Computed values

## Al<sub>2</sub>Mg<sub>2</sub>Se<sub>5</sub> (space group P-3m1), calculated at 600 K
r2SCAN+rVV10 results
median free path (heat carriers): 13 nm
median speed (heat carriers): 2.3 km/s
median lifetime (heat carriers): 5.6 ps

## horváthite-(Y) (NaYCO<sub>3</sub>F<sub>2</sub>)
DFT-r2SCAN results
hole mass (along a): 1.6 m_e

## Na2GeO3 (space group Cmc21), at 300 K
DFT-r2SCAN results
median free path (heat carriers): 24 nm
median speed (heat carriers): 2.9 km/s
median lifetime (heat carriers): 8.0 ps

## PbIn<sub>3</sub>Ru<sub>2</sub> (space group Fmmm)
r2SCAN+SOC results
density of states within about 0.4 eV of the Fermi level: 0.528 states/eV per atom